{"formula": "hexagonal SrHgO2", "sg": "P63/mmc, no. 194", "xc": "HSE", "unit cell volume [Å³]": 163.1, "number of formula units Z": 2, "volume per atom [Å³]": 20.39}
{"formula": "HfPtS2Se2", "sg": "P-3m1", "xc": "r2SCAN+D3(BJ)", "unit-cell volume [Å³]": 133.8, "number of atoms in the cell": 6, "volume per atom [Å³]": 22.30}
{"formula": "TiVCr4", "sg": "F-43m", "xc": "LDA", "cell volume (Z = 4) [Å³]": 292.7}
{"formula": "thortveitite-type Cd2As2O7", "sg": "C2/m", "xc": "GGA-PBEsol", "unit cell volume [Å³]": 305.3, "number of atoms in the cell": 22}